ScMoO4 [Pbcn]; r2SCAN+U; rms displacement at 298 K (O, a): 0.078 Å; rms displacement at 298 K (O, b): 0.076 Å; rms displacement at 298 K (O, c): 0.073 Å